DFT (r2SCAN) predicts that monoclinic Y6IrS5 [C2/m] has a real part of the dielectric function at 633 nm of -0.62 and a dielectric loss factor ε″ at 633 nm wavelength of 9.5. r2SCAN+rVV10 gives monoclinic C11H10O3 [P21] an energy above hull (E_hull) of 234 meV/atom, an atomisation energy per atom of 5.08 eV atom⁻¹ and a crystal density of 1.43 g/cc. DFT (r2SCAN) predicts that Zr6C4As [Cmcm] has a real part of the dielectric function at 633 nm of 5.3 and a dielectric loss factor ε″ at 633 nm wavelength of 15. DFT (r2SCAN) gives rhombohedral Zr3Ru4Sn [R-3m] a density of states effective mass for electrons of 0.90 m₀, a conduction-band effective DOS at 300 K of 2.1e+19 per cm³, a CB1–CB2 separation of 0.03 eV, a hole effective mass mp* of 0.21 m₀, a hole density-of-states effective mass of 0.64 m₀ and an effective density of states at the valence band edge at 300 K of 1.3e+19 per cm³.